DFT results

MgB [R-3m] / PET-OMat-S (machine-learned potential) / volume of the unit cell (hexagonal axes) 151.8 Å³ / number of atoms in the cell 12 / volume per atom 12.65 Å³
NbPd7 [Fmmm] / N12 / unit cell volume (Z = 4) 479.9 Å³ / volume per atom 15.00 Å³
Fe2PtCo5Ni [Cm] / EAM (force field) / unit cell volume 205.5 Å³ / number of formula units Z 2
Th5Pb3B [P63/mcm] / r2SCAN / unit cell volume 523.3 Å³ / number of formula units Z 2